Within PBEsol, CuRh<sub>2</sub>Zn (space group I-4m2) (remark: doubtful) is found to have a direction-averaged Drude plasma frequency of 3.615 eV and an in-plane Drude plasma frequency of 3.814 eV. TiMoGe (space group Pmm2) was studied in PBEsol (remark: doubtful), where its direction-averaged Drude plasma frequency equals 1.906 eV.